When Ca3Cu3As4O16 in P2_1/c is calculated with DFT (r2SCAN), the ΔHf is -1.80 eV/atom.
We ran DFT (r2SCAN) on Pa2SrBa3O9 in C2 and found that its Pa–O nearest-neighbor distance is 2.10 Å, its Sr–O nearest-neighbor distance is 2.47 Å and its Ba–O nearest-neighbor distance is 2.65 Å.
We ran DFT (r2SCAN) on K3GdB6H24 in P2_1/c and found that its number of 3p electrons per potassium atom in filled states is 6.0, its band center ε_3p − E_VBM of occupied K states is -11.24 eV, its number of 5d electrons per gadolinium atom in filled states is 1.5, its band center ε_5d − E_VBM of occupied Gd states is -2.42 eV, its number of 4f electrons per gadolinium atom in filled states is 7.1 and its band center ε_4f − E_VBM of occupied Gd states is -2.83 eV.
When ScY in Pmma is calculated with DFT (r2SCAN), the density of electronic states at εF is 0.84 per eV per atom.